Li₄P₂S₆ (P-3m1, no. 164), substitutional Se on the S site, Wyckoff site 6i, x = 0.23, y = 0.77, z = 0.24; r²SCAN with HSE06 band edges (remark: further charges may be stable); number of unpaired electrons in the +1 charge state 1; number of unpaired electrons in the 0 charge state 0.00
Mn₂NiPtN (P4/mmm, no. 123); r²SCAN; C_abs/V of a small sphere in water (400–700 nm) 14 μm²/μm³; C_abs/V of a small sphere in water (700–1350 nm) 4.8 μm²/μm³
SrC₂ (C2/m, no. 12); HSE; calculated bandgap 1.07 eV
trigonal Te(10-10) on monoclinic Ga₂O₃(100); r²SCAN+rVV10 with HSE06 band edges; valence band step from the substrate to the film 3.61 eV; conduction band step from the substrate to the film -0.149 eV